Computed values

compound; symmetry; method; result
orthorhombic ZnSb; -; r2SCAN meta-GGA; "Zn-projected mean phonon frequency 122 1/cm; Sb-projected mean phonon frequency 119 1/cm"
Gd2GeO5; P2_1/c; r2SCAN meta-GGA; "Gd-projected mean phonon frequency 135 1/cm; Ge-projected mean phonon frequency 303 1/cm; O-projected mean phonon frequency 427 1/cm"
NaCrGe2O6 pyroxene; -; r2SCAN+U; "Na-projected mean phonon frequency 188 1/cm; Cr-projected mean phonon frequency 309 1/cm; Ge-projected mean phonon frequency 304 1/cm; O-projected mean phonon frequency 482 1/cm"
ZnMn2O6; P-31m; r2SCAN+U; "Zn-projected mean phonon frequency 149 1/cm; Mn-projected mean phonon frequency 275 1/cm; O-projected mean phonon frequency 431 1/cm"
Cs3Nb2Br9; P6_3/mmc; r2SCAN+rVV10; "Cs-projected mean phonon frequency 53 1/cm; Nb-projected mean phonon frequency 189 1/cm; Br-projected mean phonon frequency 107 1/cm"
AgMg2WO6; P1; r2SCAN meta-GGA; "mean vibrational frequency 354 1/cm; Debye temperature from the mean lattice vibrational frequency 680 K; largest phonon band gap 63 1/cm; ZPVE 65.9 meV/atom; specific heat capacity at constant volume c_V (T = 298 K) 0.439 J/g·K"
pentlandite-type Co8RhS8; -; r2SCAN meta-GGA; "Co-projected mean phonon frequency 242 1/cm; Rh-projected mean phonon frequency 170 1/cm; S-projected mean phonon frequency 335 1/cm"
CrTeS4; P2/m; r2SCAN+rVV10; "Cr-projected mean phonon frequency 235 1/cm; Te-projected mean phonon frequency 133 1/cm; S-projected mean phonon frequency 237 1/cm"